First-principles data

formula; symmetry; system; method; remark; result
ILi4N; R-3m; -; PET-MAD-S 1.6 (machine-learned potential); -; "shear modulus (Hill average) 23.00 GPa; Young's modulus (Hill average) 57.10 GPa; elastic constant C11 69.37 GPa; elastic constant C12 28.97 GPa; elastic constant C13 16.91 GPa; elastic constant C33 67.67 GPa"
CdSc2SeTe3; P1; -; DFT (PBEsol); -; "transverse speed of sound in a polycrystal 1.200 km/s; elastic Debye temperature 124.7 K"
FeNb2V3; R-3m; +1.6% biaxial strain in the (0001) plane; r2SCAN meta-GGA; -; strain normal to the (0001) plane -1.754 %
BiIn3Te4; Immm; -; r²SCAN+rVV10; -; "field gradient Vzz (Bi) 13.5 ×10²¹ V/m²; field gradient's asymmetry (Bi) 0.11; quadrupole coupling size (Bi) 137 MHz; highest NQR line (Bi) 22.9 MHz"
InLa3Te2(0 1 1); Immm; top layer La, then In; r²SCAN+rVV10; -; work function 2.75 eV
magnesium dititanate; Cmc2_1; -; r2SCAN meta-GGA; -; "largest Pockels coefficient 9.45 pm/V; largest n3r 111 pm/V; largest n3r over the permittivity along the field 2.17 pm/V"
Fm-3m NdN(100) grown on Fm-3m Xe(111); -; -; r²SCAN+rVV10 with HSE06 band edges; 4f levels left out; "valence offset (film less substrate) 4.72 eV; conduction offset (film less substrate) -1.76 eV"
RuAgP; P4/nmm; -; r2SCAN meta-GGA; -; "permittivity at 633 nm (ε1) 21; permittivity at 633 nm (ε2) 22"
beta′-Mg9Si5; -; -; r2SCAN meta-GGA; -; "percent change of axes for 1 percent of volume (a) 0.32; percent change of axes for 1 percent of volume (c) 0.35"
Bi3Br7Se; P3m1; -; r²SCAN+rVV10; -; "nearest neighbours (Bi–Se) 2.82 Å; nearest neighbours (Bi–Br) 2.88 Å"
BaK4S8V2; Ibam; -; r²SCAN+rVV10; -; "highest mode slope 6.4 cm-1/GPa; highest mode Gruneisen parameter 0.31; least Gruneisen parameter of modes from 50 cm-1 0.28; bulk modulus 25 GPa"
AgInLa6; I4/mmm; -; r2SCAN meta-GGA; -; "states at the Fermi level per eV per atom of its element (La 5d) 0.98; states at the Fermi level per eV per atom of its element (La 4f) 0.11; states at the Fermi level per eV per atom of its element (Ag 4d) 0.078; states at the Fermi level per eV per atom of its element (In 5s) 0.030; states at the Fermi level per eV per atom of its element (In 5p) 0.49"